Computed values

r²SCAN run on Zr12In3Al [P4/mmm] finished: Al 3p PDOS per atom integrated over occupied states = 2.4, EF-referenced center of mass of the occupied Al 3p partial DOS = -2.23 eV
r2SCAN+rVV10 run on AgSbH2Cl8 [C2/m] finished: hydrogen electric field gradient (Vzz) = 2.28 ×10²¹ V/m², H quadrupolar asymmetry parameter ηQ = 0.03, magnitude of the H quadrupole coupling constant = 0.158 MHz, frequency of the uppermost H NQR line = 0.119 MHz
r²SCAN run on PdPt8Cu2 [C2/m] finished: R at λ = 450 nm = 69 %, R at λ = 550 nm = 73 %, R at λ = 633 nm = 76 %, R at λ = 650 nm = 76 %
r²SCAN run on NbFe4Al8 [I4/mmm] finished: D_calc = 4.93 g/cc, energy above the convex hull of competing phases = 23 meV per atom, cohesive energy = 4.44 eV atom⁻¹, density of states at the Fermi energy = 0.44 per eV per atom
HSE06 run on NaHoS2 [R-3m], electron carriers finished: Seebeck coefficient S at T = 900 K and doping concentration 1e+18 cm⁻³ = -674 μV/K, Seebeck coefficient S at T = 900 K and doping concentration 1e+19 cm⁻³ = -476 μV/K, Seebeck coefficient S at T = 900 K and doping concentration 1e+20 cm⁻³ = -282 μV/K, Seebeck coefficient S at T = 900 K and doping concentration 1e+21 cm⁻³ = -114 μV/K
r2SCAN+rVV10 run on ScPu2Br6 [C2/m] finished: E_hull = 42 meV per atom, cohesive energy = 4.05 eV atom⁻¹, D_calc = 6.19 g/cc, heat of formation with spin-orbit effects included = -1.725 eV atom⁻¹
r²SCAN run on rhodium(III) fluoride [Fd-3m] finished: K/G = 1.58, longitudinal wave speed cL = 4.84 km/s, transverse wave speed cT = 2.83 km/s, average sound speed v_avg = 3.14 km/s, θ_Debye = 364 K, theoretical minimum κL = 0.89 W/(m·K)
r2SCAN+rVV10 run on SrAl2SnS6 [C2/c] finished: shear modulus G = 26.5 GPa, E = 68.7 GPa, Poisson's ratio ν = 0.30, D_calc = 3.34 g/cc, bulk modulus B = 56.1 GPa, AU = 0.76